LiHfNO (Pmmn) by r2SCAN meta-GGA (remark: doubtful: two programs disagree under PBEsol) => ε(0) 34
CaBi2O6Te (R3, no. 146) by r2SCAN shifted to the HSE06 gap+SOC => n(0) 2.31, optical dielectric constant 5.34, refractive index at a wavelength of 589 nm 2.44, long-wavelength birefringence 0.146, Δn at 589 nm 0.186, constringence 12
InNi5Se (P4/mmm, no. 123) by r2SCAN meta-GGA => net spin moment 0.0 μB/atom
TiPbSiO5 (C2/c, no. 15) by r2SCAN meta-GGA => energy above the hull (EAH) 20 meV atom⁻¹, cohesive energy of the solid 6.01 eV atom⁻¹, volumetric mass density 6.06 g/cc, E_form (SOC) -2.667 eV atom⁻¹